compound	symmetry	method	electronic permittivity	refractive index	birefringence	reflectance below the gap	electronic polarisability [Å³ per formula unit]
Hf(SeO3)2	P21/c	HSE06	3.22	1.80	0.145	0.081	14.4
Bi2OSe2	Ibam, no. 72	HSE06	12.7	3.56	0.615	0.315	23.0